{"formula": "ordered Mg0.5Zn0.5O", "sg": "No. 123", "case": "(110) in-plane biaxial strain of +2.4%, no out-of-plane cell relaxation", "xc": "DFT (LDA)", "strain energy [meV atom⁻¹]": 13.05, "half-trace of the in-plane stress tensor (compression negative) [GPa]": 8.655}
{"formula": "CdTe grown at 800 °C and anion share 1 with Cu and S doping concentrations of 10^19.5 and 10^19 cm⁻³", "xc": "HSE (33% exact exchange) defect energies in mass action", "remark": "in holes, at the solubility limit", "log10 doping limit (cm⁻³)": 19.43}
{"formula": "HfRuPdSi2", "sg": "I-4m2", "xc": "DFT-r2SCAN", "bulk elastic modulus [GPa]": 200}
{"formula": "BeSiN2", "sg": "No. 26", "xc": "DFT-r2SCAN", "ΔHf [eV per atom]": -1.40}